[DFT-PBEsol] Mn6CoNiP8 (Cm): volume = 11.1 Å³/atom
[hybrid DFT (HSE06)] ordered Sr0.75Ca0.25O (Pm-3m, cubic): volume = 16.4 Å³/atom
[SCAN+rVV10] MgZnO2 (P4/mmm), +1% uniaxial strain along [110]: volume = 9.5 Å³/atom
[HISS] NbTa2B4 (Immm, orthorhombic): volume = 10.2 Å³/atom